Q: What does r²SCAN give for triclinic Pd7Au3In in No. 1?
A: The field gradient Vzz (In) is -2.87 ×10²¹ V/m², the field gradient's asymmetry (In) is 0.54, the quadrupole coupling size (In) is 53.5 MHz and the highest NQR line (In) is 8.70 MHz.

Q: What does r²SCAN give for the trigonal Ti3Nb2C3N2 (01-11) surface in No. 164?
A: The work function is 3.18 eV.

Task: estimate the r²SCAN + spin-orbit coupling result for monoclinic Ba5SrTe6 in No. 12.
Answer: r2SCAN gap with the coupling 1.71 eV

Task: estimate the r²SCAN+rVV10 shifted to the HSE06 gap result for cubic Ga3AlSb4 in No. 215.
Answer: refractive index at long wavelengths 3.55, electronic permittivity 12.6, refractive index at 589 nm 4.59, onset of direct absorption at 1 per μm 1.16 eV, calculated onset above band gap 0.10 eV and onset of direct absorption at 10 per μm 2.18 eV

Q: What does HSE06 give for Zr on Y's site in YOF in P21/c?
A: The transition level above valence band (+1/0) is 5.42 eV, the transition level below conduction band (+1/0) is 1.24 eV, the transition level above valence band (0/-1) is 6.09 eV, the transition level below conduction band (0/-1) is 0.57 eV, the transition level above valence band (-1/-2) is 6.50 eV and the transition level below conduction band (-1/-2) is 0.16 eV.

Task: estimate the HSE06 result for the N_Se defect in hexagonal La3ZnGaSe7 in No. 173 (2b site (1/3, 2/3, 0.21)).
Answer: transition level above valence band (0/-1) 0.03 eV and transition level below conduction band (0/-1) 2.42 eV

Task: estimate the r²SCAN result for tetragonal Sc2PtAu in No. 123.
Answer: width of hyperbolic range 0.00 eV and mean interband ε2 from 800 to 2500 nm 10

Task: estimate the r²SCAN result for orthorhombic Sr2Si in No. 62 (for T = 600 K).
Answer: lattice thermal conductivity 0.82 W/(m K), isotopically pure lattice thermal conductivity 0.82 W/(m K), lattice thermal conductivity in 100 nm grains 0.72 W/(m K), lattice thermal diffusivity 0.66 mm²/s, isochoric heat capacity 1.23 MJ/(m³ K) and heat capacity weighted anharmonic linewidth percent of frequency 4.9

Task: estimate the r²SCAN result for rhombohedral MgHg2ZnS4 in No. 160.
Answer: lowest optical phonon at the zone centre (negative if imaginary) 21.39 cm⁻¹

Q: What does r²SCAN give for tetragonal Cu4Sn in No. 87 (-0.8% (001) biaxial strain)?
A: The lowest optical phonon at the zone centre (negative if imaginary) is 105.6 cm⁻¹.

Task: estimate the HSE06 result for trigonal LaAlGeN2O2 in No. 156.
Answer: calculated band gap 1.83 eV

Task: estimate the Boltzmann equation in PET-MAD, on a structure that the potential relaxed and DFT didn't result for trigonal ScSbTe3 in No. 156 (temperature: 300).
Answer: share of the lattice thermal conductivity that is tunnelling between modes at 300 K by the Boltzmann equation in a learned potential 3.08 %, share of the heat-carrying phonons' scattering that is by four-phonon collisions at 300 K by the Boltzmann equation in a learned potential 7.1 %, free path beyond which half of the heat is carried at 300 K by the Boltzmann equation in a learned potential 36.8 nm, lattice thermal conductivity along a at 300 K by the Boltzmann equation in a learned potential 3.04 W/(m K), lattice thermal conductivity along b at 300 K by the Boltzmann equation in a learned potential 3.04 W/(m K) and lattice thermal conductivity along c at 300 K by the Boltzmann equation in a learned potential 0.69 W/(m K)

Q: What does r²SCAN+rVV10 give for triclinic Nb2Se9 in No. 2 (for T = 300 K)?
A: The cubic forces at classical thermal displacements percent of harmonic is 16, the four phonon percent of heat carrying phonons scattering is 18 and the tunnelling percent of conductivity is 10.

Q: What does LDA give for orthorhombic V2Ga3Si in No. 43 (remark: doubtful: it includes the strain energy of another functional's geometry)?
A: The formation energy is -0.11 eV per atom.

Q: What does r²SCAN give for the orthorhombic FrZnI3 (010) surface in No. 36 (t_film = 14.7 Å)?
A: The surface ionization energy is 6.18 eV.

Q: What does r²SCAN+U give for trigonal FrV(SO4)2 in No. 147?
A: The field gradient Vzz (Fr) is 7.70 ×10²¹ V/m², the field gradient's asymmetry (Fr) is 0.00, the field gradient Vzz (V) is 7.58 ×10²¹ V/m², the field gradient's asymmetry (V) is 0.00, the quadrupole coupling size (V) is 9.53 MHz and the highest NQR line (V) is 2.04 MHz.

Task: estimate the r²SCAN result for CaMgPd4Sn2 in R-3m.
Answer: elastic constant (C11) 181 GPa, elastic constant (C12) 90.2 GPa, elastic constant (C13) 56.2 GPa, elastic constant (C33) 61.3 GPa, elastic constant (C44) 34.8 GPa and elastic constant (C14) -15.3 GPa

Task: estimate the r²SCAN with HSE06 band edges result for interstitial H in Pb2NbO2(SeO3)2Cl in P21.
Answer: transition level above valence band (+1/-1) 2.93 eV and transition level below conduction band (+1/-1) 0.66 eV

Task: estimate the HSE06 result for rhombohedral Ca2PtGaO6 in No. 148 (at 8 gigapascals).
Answer: calculated band gap 0.00 eV

Task: estimate the r²SCAN+rVV10 result for hexagonal LaHg2 in No. 191.
Answer: magnetic moment 0.09 μB per atom

Task: estimate the DD-RSH-CAM result for the Sc_W defect in orthorhombic Sc2W3O12 (crystallographic site 8d, x/a = 0.14, y/b = 0.4, z/c = 0.38).
Answer: transition level above valence band (-2/-3) 5.23 eV and transition level below conduction band (-2/-3) 3.02 eV

Task: estimate the r²SCAN result for tetragonal Lu2Si2O7 in No. 96.
Answer: vibrational free energy (50 K) 84 meV/atom, vibrational free energy (100 K) 82 meV/atom, vibrational free energy (200 K) 75 meV/atom, vibrational free energy (298 K) 60 meV/atom, vibrational free energy (600 K) -16 meV/atom and vibrational free energy (1000 K) -170 meV/atom

Task: estimate the r²SCAN+rVV10 result for HfO2(100) (Pca21) on top of W(100) (Im-3m) (remark: this method missed its lab check).
Answer: static permittivity of the film's bulk crystal along the normal 18.5 and electronic permittivity of the film's bulk crystal along the normal 4.67

Task: estimate the HSE06 result for orthorhombic Li4CoF7 in No. 44.
Answer: calculated least direct gap 4.15 eV